DFT results

| compound | symmetry | theory | result |
|---|---|---|---|
| ZnNi9O10 | P-1 | r2SCAN+U | elastic constant (C44) 98.5 GPa; elastic constant (C55) 106 GPa; elastic constant (C66) 110 GPa; elastic constant (C14) -5.2 GPa; elastic constant (C15) -8.6 GPa; elastic constant (C16) 12.0 GPa |
| MgCrF6 | R-3 | r2SCAN+U | elastic constant (C15) -5.2 GPa |
| Ba6IrPt | R-3 | r²SCAN | elastic constant (C11) 24.1 GPa; elastic constant (C12) 7.0 GPa; elastic constant (C13) 10.4 GPa; elastic constant (C33) 33.4 GPa; elastic constant (C44) 8.8 GPa; elastic constant (C14) -2.6 GPa |
| fluorite-type PtGa2 | Fm-3m | r²SCAN | elastic constant (C11) 156 GPa; elastic constant (C12) 125 GPa; elastic constant (C44) 30.5 GPa |